Calculated properties

[r2SCAN+rVV10] Cl₂Ge₃S₂ (C2/m): mdh* = 2.2 mₑ, effective density of states at the valence band edge at 300 K = 8.1e+19 cm⁻³, VB1–VB2 splitting = 0.81 eV
[the study of a defect (r2SCAN, against HSE06's band edges)] GaMg₂N₄Sb (Pc), Mn_Mg center: defect formation energy for a midgap Fermi level, minimized over the allowed atomic chemical potentials = 1.58 eV
[r2SCAN+rVV10 shifted to the HSE06 gap] C12H11F3N6 (P-1): long-wavelength refractive index = 1.66, high-frequency dielectric constant ε∞ = 2.76, index of refraction n for 589 nm light = 1.70, long-wavelength birefringence = 0.329, double refraction for 589 nm light = 0.361, Abbe number (νd) = 26
[r2SCANh] AlCuSe₂ (P4₂/m): calculated E_gap = 3.52 eV [lab value: AlCuSe2 (chalcopyrite, I-42d): band gap = 2.7 eV (direct)]
[DFT (r2SCAN)] Cu₄LaRh (Cmmm): incompressibility = 129 GPa
[MS-PBEl] AgAl₃Ti₂ (P3m1): atomic volume = 16.9 Å³/atom
[DFT (r2SCAN)] AgCa₂Pt (Fm-3m): occupation n_5d per Pt atom = 9.5, centroid of the occupied Pt 5d PDOS (EF = 0) = -2.87 eV, occupation n_4d per Ag atom = 9.9, centroid of the occupied Ag 4d PDOS (EF = 0) = -5.34 eV
[HSE06 + SOC] CuInO₃SSr₂ (P4/nmm), CB electrons: absolute Seebeck coefficient S(T = 600 K) at doping level N = 1e+18 cm⁻³ = -417 μV/K, absolute Seebeck coefficient S(T = 600 K) at doping level N = 1e+19 cm⁻³ = -225 μV/K, absolute Seebeck coefficient S(T = 600 K) at doping level N = 1e+20 cm⁻³ = -74 μV/K
[DFT (r2SCAN)] Si–N–O glass (36.4 at.% Si, 18.2 at.% N and 45.5 at.% O), Zr_Si center, mean of the individual site values (remark: the same calculation in HSE06 failed its lab check in oxides; a learned potential made the glass): (1+/0) donor level above the valence band = -0.27 eV, (0/1−) acceptor level above the valence band = 3.81 eV
[r2SCAN+D3] Ge₀.₂₁Se₀.₆₄₈S₀.₁₄₂ glass (remark: a learned potential made the glass): calculated gap without tail states = 1.840 eV
[DFT (r2SCAN)] PdSnY₂ (P2₁/m): unscreened free-electron (Drude) plasma energy = 1.88 eV, lowest unscreened intraband plasma energy over electric-field directions = 1.06 eV, energy of the lowest-lying plasmon = 12.91 eV, −Re(ε)/Im(ε) at a wavelength of 633 nm = 0.13, solar absorptance of an opaque sample = 48 %, VLT (10 nm film) = 33 %
[DFT (LDA)] AlCuRu₂ (Pmmm), lattice parameters set to Pt₂CuAl values: N(E) within ~0.2 eV of EF = 1.384 states/eV per atom, average vF = 3.005 10⁵ m/s
[DFT (r2SCAN)] IrTi₄Zn (C2/m): average Bader charge of Ir = -2.09 e, average Bader charge of Zn = -0.96 e
[DFT (r2SCAN)] AlB₈Nb₂Zr (P6/mmm): occupation n_2p per B atom = 2.6, centroid of the occupied B 2p PDOS (EF = 0) = -5.75 eV
[DFT (r2SCAN)] Nb₈Ta (I4/mmm): interband imaginary permittivity ε″ at 3 eV = 19, interband imaginary permittivity ε″ at 5 eV = 23
[DFT (r2SCAN)] LaNb₃O₉ (C2/m): formation energy per atom = -3.12 eV/atom